Within r²SCAN+U, Fe$_3$Pa(BO$_3$)$_4$ (space group P1) is found to have a cell volume V (20 atoms) of 206.0 Å³.
Within GFN1-xTB (tight binding), Ag4ICl3 (space group Pm-3m) is found to have a cell volume V of 189.7 Å³ and a number of formula units Z of 1.
Within PET-OMAD-S (machine-learned potential), Ba$_2$CaSbBr$_2$Cl (space group P4/mmm) is found to have a cell volume V (7 atoms) of 271.6 Å³.
MgNb$_2$Si$_2$ (space group P4/mbm) was studied in DFT (r2SCAN), where its cell volume V (10 atoms) equals 160.1 Å³.